First-principles data

## SrLaMgSbO6 (#7), (11-3) facet
r2SCAN results
surface formation energy: 1.4 J m⁻²

## NbW3 (Fm-3m), neutral Nb vacancy, 32-atom cell
MS1 results
density of states N(E) averaged over approximately E_F ± 0.4 eV: 0.542 states/eV per atom